Calculated properties

Formula & Symmetry & Functional & Result \\
\hline
Sr$_{3}$P$_{4}$ & Fdd2 & r2SCAN meta-GGA & unit cell volume (Z = 8) 1463 Å³; volume per atom 26.13 Å³ \\
zinc-blende SnGe & - & r2SCAN+D3(BJ) & unit cell volume 226.3 Å³; number of formula units Z 4; volume per atom 28.29 Å³ \\
In$_{2}$Al$_{2}$N$_{3}$P & P3m1 & r2SCAN meta-GGA & unit cell volume 118.6 Å³; number of atoms in the cell 8 \\
KLi2VO4 & I-42m & r2SCAN0 & unit cell volume (16 atoms) 196.3 Å³; volume per atom 12.27 Å³ \\
La$_{6}$Sb$_{2}$AsTe$_{3}$ & C2/m & r2SCAN meta-GGA & unit cell volume 810.1 Å³; number of atoms in the cell 24; volume per atom 33.75 Å³ \\
ScInN$_{2}$ & P3m1 & DFT (PBEsol) & unit cell volume 59.12 Å³; number of formula units Z 1 \\
PbSnTe$_{2}$ & R$\bar{3}$m & DFT-LDA & unit cell volume (hexagonal axes, Z = 6) 751.2 Å³ \\
TiNiGe$_{2}$ & Pmn2$_{1}$ & DFT (PBEsol) & unit cell volume 114.5 Å³; number of atoms in the cell 8 \\
Hg$_{5}$S$_{4}$Se & R3m & PET-MAD-S 1.6 (machine-learned potential) & unit cell volume (hexagonal axes) 805.9 Å³; number of atoms in the cell 30; volume per atom 26.86 Å³ \\
cuprous telluride & Fm$\bar{3}$m & PET-OMAD-S (machine-learned potential) & unit cell volume 224.1 Å³; number of formula units Z 4; volume per atom 18.68 Å³ \\
Sr$_{2}$HgB$_{2}$O$_{6}$ & R$\bar{3}$m & DFT (PBE) & unit cell volume (hexagonal axes) 447.3 Å³; number of formula units Z 3 \\
K16LuBi7Cl40 & Cm & HSEsol & unit cell volume 3432 Å³; number of atoms in the cell 128; volume per atom 26.81 Å³ \\
β-nickel monoaluminide & - & PBE+D3 & unit cell volume (2 atoms) 23.32 Å³; volume per atom 11.66 Å³ \\
RbCeBr5 & C2/c & r2SCAN+rVV10 & unit cell volume (Z = 4) 998.2 Å³ \\
GeP$_{4}$S$_{7}$ & P$\bar{3}$m1 & DFT-LDA & unit cell volume (12 atoms) 206.7 Å³ \\
BiMnO(BO3) & Pnma & r2SCAN+U & unit cell volume (Z = 4) 372.1 Å³ \\